Bi2Po2S (R-3m) by r2SCAN+D4 → total spin moment per formula unit 0.00 μB